DFT results

We ran r²SCAN on CeHf7O16 (space group P-1) and found that its energy above the ground-state hull is 33 meV/atom, its cohesion energy is 7.67 eV/atom, its calculated density is 9.55 g/cm^3 and its SOC-corrected formation energy is -3.754 eV/atom.
We ran r²SCAN on Ge1 P2 Sr1 (space group C2/c) and found that its energy above the ground-state hull is 42 meV/atom, its cohesion energy is 3.81 eV/atom and its calculated density is 3.80 g/cm^3.
When o'-P2O5 is calculated with r2SCAN+rVV10, the energy above the ground-state hull is 0.0 meV/atom, the cohesion energy is 5.21 eV/atom and the calculated density is 2.98 g/cm^3. Experimentally, it has a density of 2.89 g/cm³ (O′ (orthorhombic)). Experimentally, P4O10 (phase not stated) has a cohesive energy of 6734.3 kJ/mol (enthalpy of atomisation at 298.15 K).
We ran r2SCAN+U on Co4 O8 Sr1 (space group C2/m) and found that its energy above the ground-state hull is 29 meV/atom and its calculated density is 4.68 g/cm^3.
We ran r2SCAN+rVV10 on Np1 Rb2 S6 Sc2 (space group C2/m) and found that its energy above the ground-state hull is 0.0 meV/atom, its cohesion energy is 5.03 eV/atom, its calculated density is 3.86 g/cm^3 and its SOC-corrected formation energy is -1.991 eV/atom.
We ran r2SCAN+U on Cr4 La1 O12 Y3 (space group Pm) and found that its energy above the ground-state hull is 13 meV/atom and its calculated density is 5.97 g/cm^3.
We ran r2SCAN+rVV10 on C2H13B11KNO (space group C2/m) and found that its energy above the ground-state hull is 202 meV/atom, its cohesion energy is 4.59 eV/atom and its calculated density is 1.36 g/cm^3.
We ran r²SCAN on Li4 O6 Re1 Zn1 (space group C2) and found that its energy above the ground-state hull is 56 meV/atom, its cohesion energy is 4.67 eV/atom, its calculated density is 5.74 g/cm^3 and its SOC-corrected formation energy is -1.972 eV/atom.
We ran r2SCAN+rVV10 on La1 P2 Rb1 S6 (space group P21/c) and found that its energy above the ground-state hull is 0.0 meV/atom, its cohesion energy is 4.27 eV/atom and its calculated density is 3.18 g/cm^3.
We ran r2SCAN+U+rVV10 on Br3 I4 Te1 Ti3 (space group P3m1) and found that its energy above the ground-state hull is 26 meV/atom, its calculated density is 4.76 g/cm^3 and its SOC-corrected formation energy is -1.056 eV/atom.
When Ag1 Br3 Pd1 (space group P-1) is calculated with r2SCAN+rVV10, the energy above the ground-state hull is 29 meV/atom, the cohesion energy is 2.80 eV/atom and the calculated density is 5.73 g/cm^3.
We ran r²SCAN on Ac2 O5 S2 Ti2 (space group I4/mmm) and found that its energy above the ground-state hull is 65 meV/atom, its cohesion energy is 6.45 eV/atom, its calculated density is 6.11 g/cm^3 and its SOC-corrected formation energy is -3.128 eV/atom.
When KAgZrS3 (space group P21/m) is calculated with r²SCAN, the energy above the ground-state hull is 0.0 meV/atom, the cohesion energy is 4.43 eV/atom and the calculated density is 3.89 g/cm^3.
We ran r2SCAN+U on Ni1 O6 Pt1 Te1 (space group P42nm) and found that its energy above the ground-state hull is 0.0 meV/atom, its calculated density is 8.13 g/cm^3 and its SOC-corrected formation energy is -1.074 eV/atom.
We ran r2SCAN+rVV10 on Br3 Cs1 K1 Li1 (space group Cmcm) and found that its energy above the ground-state hull is 28 meV/atom, its cohesion energy is 3.19 eV/atom and its calculated density is 3.31 g/cm^3.
When Ce1 Na2 Se4 Tb1 (space group P2/m) is calculated with r2SCAN+rVV10 (remark: 4f levels left out), the energy above the ground-state hull is 5 meV/atom, the calculated density is 5.21 g/cm^3 and the net magnetisation (Tb-4f moments not included) is 1 μB per formula unit.
We ran r2SCAN+rVV10 on BaCa2MgSe4 (space group Cmcm) and found that its energy above the ground-state hull is 48 meV/atom, its cohesion energy is 4.50 eV/atom and its calculated density is 4.16 g/cm^3.
When CaAl2Br8 (space group C2/m) is calculated with r2SCAN+rVV10, the energy above the ground-state hull is 0.0 meV/atom, the cohesion energy is 3.50 eV/atom and the calculated density is 3.37 g/cm^3.
We ran r²SCAN on open-framework Si (Si24) (space group Cmcm) and found that its energy above the ground-state hull is 110 meV/atom, its cohesion energy is 4.56 eV/atom and its calculated density is 2.15 g/cm^3. As measured, Si (Cmcm) has a density of 2.163 g/cm³ (Si24). As measured, Si (Fd-3m) has a cohesive energy of 455.6 kJ/mol (heat of sublimation).
We ran r²SCAN on Cd1 Mg1 O4 Pb1 (space group Imma) and found that its energy above the ground-state hull is 2 meV/atom, its cohesion energy is 4.07 eV/atom, its calculated density is 7.20 g/cm^3 and its SOC-corrected formation energy is -1.615 eV/atom.
When Ac2NTeF (space group I-4m2) is calculated with r2SCAN+rVV10, the energy above the ground-state hull is 0.0 meV/atom, the cohesion energy is 5.74 eV/atom, the calculated density is 8.25 g/cm^3 and the SOC-corrected formation energy is -2.555 eV/atom.
When Cu2 Fe2 O13 Sr2 Y4 (space group C2/c) is calculated with r2SCAN+U, the energy above the ground-state hull is 3 meV/atom and the calculated density is 5.52 g/cm^3.
We ran r2SCAN+rVV10 on PuS2Cl2 (space group C2/m) and found that its energy above the ground-state hull is 51 meV/atom, its cohesion energy is 4.16 eV/atom, its calculated density is 4.77 g/cm^3 and its SOC-corrected formation energy is -1.670 eV/atom.
When Na2 Np2 O7 Rb1 (space group P-1) is calculated with r2SCAN+U, the energy above the ground-state hull is 50 meV/atom and the calculated density is 6.52 g/cm^3.
We ran r²SCAN on Ba1 Ga1 H5 (space group P21) and found that its energy above the ground-state hull is 0.0 meV/atom, its cohesion energy is 2.70 eV/atom and its calculated density is 3.59 g/cm^3.
When F6 Mg1 Ni1 Sr1 (space group P-31c) is calculated with r2SCAN+U, the energy above the ground-state hull is 18 meV/atom and the calculated density is 3.82 g/cm^3.
We ran r²SCAN on Al2 Ba1 O4 (space group Ama2) and found that its energy above the ground-state hull is 0.0 meV/atom, its cohesion energy is 6.27 eV/atom and its calculated density is 4.08 g/cm^3. In the lab, Al2 Ba1 O4 (P63) shows a density of 3.99 g/cm³.
When ordered Hg0.5Zn0.5Se (space group Pna21) is calculated with r2SCAN+rVV10, the energy above the ground-state hull is 20 meV/atom, the cohesion energy is 2.48 eV/atom, the calculated density is 6.92 g/cm^3 and the SOC-corrected formation energy is -0.527 eV/atom.
When Ni3 O8 V2 (space group Cmce) is calculated with r2SCAN+U, the energy above the ground-state hull is 0.0 meV/atom and the calculated density is 4.85 g/cm^3. Experimentally, it has a density of 4.86 g/cm³ (powder, X-ray density, X-ray and neutron diffraction).
When Br8 In2 Np1 (space group C2/m) is calculated with r2SCAN+rVV10, the energy above the ground-state hull is 159 meV/atom, the cohesion energy is 3.17 eV/atom, the calculated density is 4.49 g/cm^3 and the SOC-corrected formation energy is -1.164 eV/atom.
We ran r²SCAN on defect chalcopyrite CoGa2S4 and found that its energy above the ground-state hull is 0.0 meV/atom, its cohesion energy is 3.92 eV/atom and its calculated density is 3.75 g/cm^3.
We ran r2SCAN+rVV10 on Ce2 Cl3 H2 I1 (space group P3m1) and found that its energy above the ground-state hull is 4 meV/atom, its cohesion energy is 4.25 eV/atom, its calculated density is 4.53 g/cm^3 and its SOC-corrected formation energy is -1.903 eV/atom.